Computed values

## hexagonal ordered YTe0.5Se0.5 (space group P63/mmc)
r2SCAN+rVV10 results
electrons per atom (filled shells, Y 4d): 2.3
electrons per atom (filled shells, Te 5s): 1.6
band centre from the Fermi level (filled shells, Te 5s): -12.65 eV
electrons per atom (filled shells, Te 5p): 4.5
band centre from the Fermi level (filled shells, Te 5p): -4.25 eV
electrons per atom (filled shells, Se 4p): 4.5

## monoclinic In2S5 (space group Cc)
r2SCAN+rVV10 results
electrons per atom (filled shells, In 5s): 1.0
band centre from the valence band top (filled shells, In 5s): -6.22 eV
electrons per atom (filled shells, In 5p): 1.5
electrons per atom (filled shells, S 3p): 4.4
band centre from the valence band top (filled shells, S 3p): -3.02 eV

## orthorhombic Pt2Pd3Sb (space group Cmmm)
r²SCAN results
energy of formation: -0.26 eV/atom

## tetragonal Sn4AgAu15 (space group P4/mmm), on the lattice of Pd15AgSn4
PBEsol results
density of states within about 0.4 eV of the Fermi level: 0.317 states/eV per atom

## orthorhombic CoHf3Ge2(100) surface (space group Pnma), 10.5 Å film
optB88-vdW results
remark: doubtful: it includes the strain energy of another functional's geometry
surface energy: 1.88 J/m2

## orthorhombic ordered BaSe0.8S0.2 (space group Immm), Pr dopant on a Ba site, site 2a at 0 0 0, in the growth that favours it most
r2SCAN+rVV10 with HSE06 band edges results
formation energy with Fermi level in mid gap: -0.75 eV

## rhombohedral Co3Hf2Sc2 (space group R-3m)
r²SCAN results
log moment slope with log volume: 4.42
hydrostatic bulk modulus: 104 GPa

## LiCeF5 (space group I41/a)
r2SCAN shifted to the HSE06 gap results
refractive index at long wavelengths: 1.68
electronic permittivity: 2.82
refractive index at 589 nm: 1.72
birefringence at long wavelengths: 0.015
birefringence at 589 nm: 0.017
Abbe number: 21

## orthorhombic Cd4PbSe5 (space group Imm2)
PBEsol results
mean electron mass: 0.60 m_e

## Zn2SeS (space group P-4m2), N on Se's site
r2SCAN with HSE06 band edges results
transition level above valence band (0/-1): 0.10 eV
transition level below conduction band (0/-1): 2.66 eV

## trigonal ordered In0.5Al0.5N (space group P3m1), -1.6% uniaxial strain along [1-100]
HSE06 results
computed band gap: 2.02 eV
experimental value: In0.5Al0.5N (alloy, wurtzite, P63mc): optical gap 2.56 eV (film, sputtered on sapphire, degenerate n-type 10^20-10^21 cm-3, Burstein-Moss shifted)

## rhombohedral RhNi3Ca2 (space group R-3m)
r²SCAN results
net moment: 0.06 μB/atom

## rhombohedral CoCuO3 (space group R-3), at 600 K
r2SCAN+U results
median free path (heat carriers): 43 nm
median speed (heat carriers): 4.1 km/s
median lifetime (heat carriers): 8.7 ps

## tetragonal Hg3SeTe2 (space group I-4m2), -1.5% uniaxial strain along [100]
r²SCAN results
energy relative to the unstrained cell: 0.876 meV/atom
uniaxial stress, positive in tension: -0.576 GPa

## tetragonal Ni2UP2 (space group I4/mmm)
r²SCAN results
resistivity times mean free path along worst axis: 29.2 ×10⁻¹⁶ Ω m²

## tetragonal La2SeF4 (space group P42/mnm)
r²SCAN results
energy above hull: 43 meV/atom
cohesive energy: 5.97 eV/atom
density: 6.16 g/cm³

## monoclinic Ba2Pd6GeBi (space group C2/m)
r²SCAN results
states at Fermi level with spin-orbit coupling: 0.42 per eV per atom

## Mg3Al (space group P63/mmc)
r²SCAN results
shear modulus: 19.1 GPa
Young's modulus: 50.6 GPa
Poisson ratio: 0.33
density: 2.01 g/cm³
hydrostatic bulk modulus: 48.4 GPa
universal anisotropy index: 0.25

## monoclinic TcSrO4I (space group C2/m)
r2SCAN+rVV10 shifted to the HSE06 gap results
refractive index at long wavelengths: 2.03
electronic permittivity: 4.11
refractive index at 589 nm: 2.26
birefringence at long wavelengths: 0.089
birefringence at 589 nm: 0.253
onset of direct absorption at 1 per μm: 2.25 eV

## wolframite-type TaScO4 (space group P2/c)
MPB, on r2SCAN with the gap of HSE06 results
shortest wavelength at which a waveguide's dispersion is anomalous: 563 nm

## hexagonal Al3Ba2Si (space group P-6m2)
HISS+SOC results
density of states within about 0.2 eV of the Fermi level: 0.459 states/eV per atom

## cubic ZnCu4Ti (space group F-43m)
r²SCAN results
reflectance (450 nm): 71 %
reflectance (550 nm): 59 %
reflectance (633 nm): 60 %
reflectance (650 nm): 60 %

## AgB3O5 (space group Pna21)
HSE06 results
computed least direct gap: 4.52 eV
computed band gap with spin-orbit coupling: 4.48 eV

## monoclinic Sn2URb3S6 (space group C2/m)
HSE06 results
computed band gap: 1.69 eV